DFT results

formula	space group	method	remark	result
In₅Zn intermetallic	C2/m	HSE06	doubtful: it relaxed to a cell whose proportions differ from the given one's by over 8%	unit cell volume (Z = 2) 300.5 Å³; volume per atom 25.04 Å³
B₄Hf₂N₄Zr₅	R3̄m	PBEsol	-	unit cell volume (hexagonal axes, Z = 3) 531.0 Å³
magnesium zinc oxide (MgZnO₂)	P3m1	AM05	-	unit cell volume 47.66 Å³; number of formula units Z 1
cubic As₄O₆	-	r2SCAN+rVV10	-	unit cell volume 1304 Å³; number of atoms in the cell 80; volume per atom 16.30 Å³
C₄H₄N₈O₂	P2₁/c	PET-OMAD-S+D3(BJ) (machine-learned potential)	-	unit cell volume 351.9 Å³; number of atoms in the cell 36
iridium nickel silicide (IrNiSi)	P6₃/mmc	revPBE	-	unit cell volume 75.00 Å³; number of formula units Z 2
hafnium carbide (Hf₂C)	Pnma	SevenNet-l3i5 (machine-learned potential)	-	unit cell volume (12 atoms) 196.7 Å³
Ta3NbC	C2/m	r2SCAN	-	unit cell volume (Z = 4) 312.6 Å³
CsI₂K₂ORb	I4mm	SevenNet-l3i5 (machine-learned potential)	-	unit cell volume (Z = 2) 565.1 Å³; volume per atom 40.37 Å³
strontium copper phosphide (SrCu₂P₄)	I4/mmm	PET-MAD-S 1.6 (machine-learned potential)	-	unit cell volume 257.5 Å³; number of atoms in the cell 14
NaGaSe2	Ibam	rev-vdW-DF2	-	unit cell volume (16 atoms) 367.7 Å³; volume per atom 22.98 Å³
Sn7S2Se2Te3	C2/m	HSE06	-	unit cell volume 801.0 Å³; number of atoms in the cell 28
AgAuMg₃RhY₃	P6̄	vdW-DF3-opt2	-	unit cell volume 197.9 Å³; number of atoms in the cell 9; volume per atom 21.99 Å³
rocksalt NZr	-	CHGNet 0.3.0 (machine-learned potential)	-	unit cell volume 98.27 Å³; number of formula units Z 4
calcium zirconium titanium nitride (Ca₂ZrTiN₄)	P4mm	r2SCAN	-	unit cell volume 117.5 Å³; number of atoms in the cell 8
Fe	Im3̄m	PBEsol	-	unit cell volume (2 atoms) 21.65 Å³